Q: What does r²SCAN give for ZnInGaO4 (IGZO) in Cmcm, no. 63?
A: The rms displacement along one axis at 0 K (Zn) is 0.043 Å, the rms displacement along one axis at 0 K (In) is 0.033 Å, the rms displacement along one axis at 0 K (Ga) is 0.037 Å and the rms displacement along one axis at 0 K (O) is 0.055 Å.

Q: What does r²SCAN+U give for olivine-type lithium manganese arsenate?
A: The rms displacement along one axis at 0 K (Li) is 0.099 Å, the rms displacement along one axis at 0 K (Mn) is 0.044 Å, the rms displacement along one axis at 0 K (As) is 0.036 Å and the rms displacement along one axis at 0 K (O) is 0.060 Å.

Q: What does r²SCAN give for ordered In0.5Al0.5P in I-42d, no. 122?
A: The rms displacement along one axis at 0 K (In) is 0.040 Å, the rms displacement along one axis at 0 K (Al) is 0.051 Å and the rms displacement along one axis at 0 K (P) is 0.048 Å.

Task: estimate the r²SCAN result for beta-GaO(OH) in Pmn21.
Answer: rms displacement along one axis at 0 K (Ga) 0.036 Å, rms displacement along one axis at 0 K (O) 0.051 Å and rms displacement along one axis at 0 K (H) 0.113 Å

Task: estimate the r²SCAN result for Mn2CoGa in Imm2, no. 44.
Answer: rms displacement along one axis at 0 K (Mn) 0.041 Å, rms displacement along one axis at 0 K (Co) 0.041 Å and rms displacement along one axis at 0 K (Ga) 0.041 Å

Q: What does r²SCAN+rVV10 give for CsNaS in P4/nmm, no. 129?
A: The rms displacement along one axis at 0 K (Cs) is 0.049 Å, the rms displacement along one axis at 0 K (Na) is 0.069 Å and the rms displacement along one axis at 0 K (S) is 0.060 Å.

Q: What does r²SCAN give for paolovite (Pd2Sn)?
A: The rms displacement along one axis at 0 K (Pd) is 0.041 Å and the rms displacement along one axis at 0 K (Sn) is 0.038 Å.

Q: What does r²SCAN+rVV10 give for MnSnS3 in Pnma, no. 62?
A: The rms displacement along one axis at 0 K (Mn) is 0.044 Å, the rms displacement along one axis at 0 K (Sn) is 0.049 Å and the rms displacement along one axis at 0 K (S) is 0.054 Å.

Q: What does r²SCAN give for Na3NpO4(OH)2·2H2O in P21/c?
A: The rms displacement along one axis at 0 K (Na) is 0.072 Å, the rms displacement along one axis at 0 K (Np) is 0.031 Å, the rms displacement along one axis at 0 K (O) is 0.071 Å and the rms displacement along one axis at 0 K (H) is 0.131 Å.

Q: What does r²SCAN give for Hf5Si4 in P4_12_12, no. 92?
A: The rms displacement along one axis at 0 K (Hf) is 0.029 Å and the rms displacement along one axis at 0 K (Si) is 0.046 Å.

Q: What does r²SCAN give for PdB2O4 in I-42d, no. 122?
A: The rms displacement along one axis at 0 K (Pd) is 0.031 Å, the rms displacement along one axis at 0 K (B) is 0.047 Å and the rms displacement along one axis at 0 K (O) is 0.047 Å.

Q: What does r²SCAN+U+rVV10 give for Mn2PdO6 in P-31m, no. 162?
A: The rms displacement along one axis at 0 K (Mn) is 0.036 Å, the rms displacement along one axis at 0 K (Pd) is 0.030 Å and the rms displacement along one axis at 0 K (O) is 0.051 Å.